Mg2Ni2Si3 in C2/m, -2% uniaxial strain along [100] / DFT-PBEsol / D(E) averaged from about 0.2 eV below to about 0.2 eV above E_F: 0.295 states/eV per atom / elastic strain energy: 3.326 meV/atom / σ (uniaxial, tension positive): -3.840 GPa
AgInGa₅ in P4/mmm / MS-PBEl / D(E) averaged from about 0.2 eV below to about 0.2 eV above E_F: 0.379 states/eV per atom
Au₂Pb₃ in P6₃/mmc / LAK / D(E) averaged from about 0.2 eV below to about 0.2 eV above E_F: 0.470 states/eV per atom
Ni3In in Pm-3m, +5.4% shear strain between [110] and [001] / DFT (LDA) / D(E) averaged from about 0.2 eV below to about 0.2 eV above E_F: 1.090 states/eV per atom / average electron speed at the Fermi level: 2.265 10⁵ m/s / spin polarisation of the electronic states near the Fermi level: -39.56 % / highest spin moment of any atom: 0.201 μB / elastic strain energy: 12.35 meV/atom / shearing stress (τ): 5.993 GPa
Heusler VNi₂Sn in Fm-3m / DFT (r2SCAN) / D(E) averaged from about 0.2 eV below to about 0.2 eV above E_F: 1.038 states/eV per atom / average electron speed at the Fermi level: 2.287 10⁵ m/s / spin polarisation of the electronic states near the Fermi level: 39.18 % / highest spin moment of any atom: 1.815 μB
LaTi₅Al₄ in P4/mmm, in the LaSc₅Al₄ lattice / mBEEF / D(E) averaged from about 0.2 eV below to about 0.2 eV above E_F: 1.017 states/eV per atom / spin polarisation of the electronic states near the Fermi level: 49.61 % / highest spin moment of any atom: 1.208 μB
TaNbW₂ in Pmmm, -1.5% isotropic strain within the (001) plane / vdW-DF-cx / D(E) averaged from about 0.2 eV below to about 0.2 eV above E_F: 0.632 states/eV per atom / average electron speed at the Fermi level: 7.382 10⁵ m/s / elastic strain energy: 8.779 meV/atom / average in-plane stress (σ_xx + σ_yy)/2 (tensile > 0): -5.998 GPa
CoNi3Pt2 in P3m1 / DFT (r2SCAN) / D(E) averaged from about 0.2 eV below to about 0.2 eV above E_F: 0.939 states/eV per atom / spin polarisation of the electronic states near the Fermi level: -64.54 % / highest spin moment of any atom: 2.046 μB
Ga-III / hybrid DFT (HSE06) / D(E) averaged from about 0.2 eV below to about 0.2 eV above E_F: 0.318 states/eV per atom / average electron speed at the Fermi level: 19.45 10⁵ m/s
SmAu₂Si₂ in I4/mmm, (1 0 0)-oriented surface, 4.3 Å slab / DFT-PBEsol / D(E) averaged from about 0.2 eV below to about 0.2 eV above E_F: 2.592 states/eV per atom / spin polarisation of the electronic states near the Fermi level: 76.76 % / highest spin moment of any atom: 5.676 μB
CaLaSi₂ in Cmcm / DFT (LDA) / D(E) averaged from about 0.2 eV below to about 0.2 eV above E_F: 0.559 states/eV per atom
CaRu₂As₂ in I4/mmm / DFT (r2SCAN) / D(E) averaged from about 0.2 eV below to about 0.2 eV above E_F: 0.276 states/eV per atom